First-principles data

Crystal & Space group & Functional & Remark & Result \\
\hline
B$_2$Mg$_2$Ni$_5$ & R$\bar{3}$m & r²SCAN & - & magnetic moment 0.00 μB per formula unit \\
O$_2$Te & P4$_3$2$_1$2 & r2SCAN+D4 & - & total magnetic moment 0.00 μB per formula unit \\
Na2ZrTeO6 & R-3 & r²SCAN & - & total magnetic moment per formula unit 0.00 μB \\
LuMgNi4Sn2 & R-3m & r²SCAN & - & total magnetic moment per formula unit 0.00 μB \\
BaSrLa2Co4O10 & I4/mmm & HSE06 & doubtful: the run may have ended in a false, metastable or unconverged electronic or spin state; another spin order may be lower & magnetic moment 10.00 μB/formula unit \\
Hf$_6$NP$_2$ & C2/m & r²SCAN & - & net magnetic moment 0.00 μB/formula unit \\
CoHfZr & Fddd & r²SCAN & - & net magnetic moment 0.00 μB per formula unit \\
BaTe$_3$Tl$_4$ & I4/mcm & r2SCAN+rVV10 & - & total magnetic moment 0.00 μB/formula unit \\
CsCoNb2O7 & Pmc21 & r²SCAN & - & magnetic moment per formula unit 0.00 μB \\
GeIn$_2$Te & P$\bar{4}$m2 & r2SCAN+rVV10 & - & total spin moment 0.00 μB/formula unit \\
Al$_2$Bi$_2$Cr$_2$O$_9$ & P2 & r²SCAN & the magnetic order is undecided & total spin moment per formula unit 0.00 μB \\
Li$_5$S$_4$Tl & P$\bar{4}$m2 & r²SCAN & - & total moment μ$_{tot}$ 0.00 μB per formula unit \\
GaS$_4$Sc$_5$ & I4/m & r²SCAN & - & total spin moment 0.00 μB per formula unit \\
CaSn$_5$Sr$_2$ & Cmcm & r²SCAN & - & magnetic moment per formula unit 0.00 μB \\
Co$_2$Fe$_2$NiPt & P4/mmm & r2SCAN+rVV10 & another spin order may be lower & magnetic moment 10.92 μB per formula unit \\
Ta2CrFe & Pm-3m & PBEsol & doubtful & net magnetic moment 0.13 μB/formula unit \\
Na$_2$O$_6$SnTe & R$\bar{3}$ & HSE06 & - & net magnetic moment 0.00 μB/formula unit \\
Ni$_2$P$_4$V$_9$ & P4/mbm & PBE & - & total spin moment 0.00 μB/formula unit \\
SSbSc$_2$ & Pnma & r2SCAN+rVV10 & - & total spin moment 0.00 μB/formula unit \\
Au2CoSn & P4/mmm & TM & doubtful: it relaxed to a cell whose proportions differ from the given one's by over 8%; another spin order may be lower & net magnetic moment 1.86 μB/formula unit \\
Al$_2$Ni$_4$Ti$_3$ & I4/mmm & r²SCAN & - & total magnetic moment per formula unit 0.00 μB \\
CoFe & Cmmm & PBEsol & - & total spin moment 4.28 μB per formula unit \\
F$_6$GdNaTl$_2$ & I4/m & r²SCAN & - & total magnetic moment 7.0 μB per formula unit \\
Fe3Ge & Fm-3m & r²SCAN & - & total spin moment 7.18 μB/formula unit \\
Co$_4$Fe$_3$Si & I4/mmm & MS-PBEl & - & magnetic moment per formula unit 15.23 μB \\
CsCoFeO4 & P31c & r²SCAN & - & total magnetic moment 0.00 μB per formula unit \\
CdGe$_4$Ni$_3$O$_8$ & Pm & HSE06 & not the ground state & magnetic moment 6.00 μB/formula unit \\
Cl$_3$CuHg & C2/c & r2SCAN+rVV10 & - & magnetic moment 0.00 μB per formula unit \\
4H-BaRuO3 & P63/mmc & PBE & - & total moment μ$_{tot}$ 0.00 μB per formula unit \\
Be$_2$LaSi$_2$ & I4/mmm & r²SCAN & - & magnetic moment per formula unit 0.00 μB \\
Co$_3$Lu$_2$Si$_5$ & C2/c & r²SCAN & the magnetic order is undecided & magnetic moment per formula unit 0.00 μB \\
Al$_2$CuGaO$_5$ & C2/m & r²SCAN & - & magnetic moment per formula unit 0.00 μB \\